formula & symmetry & method & unit-cell volume (hexagonal axes) [Å³] & number of formula units Z \\
\hline
rhombohedral bismuth oxide (Bi2O3) & R32 & DFT-PBE & 274.5 & 3 \\